Computed values

At the GGA-PBEsol level, Mg2CuInSe4 (space group P1) (54% unlike-species pairs, P1 ordering) shows a total energy minus that of the Cm configuration in which 46% of pairs are unlike of 14.09 meV per atom.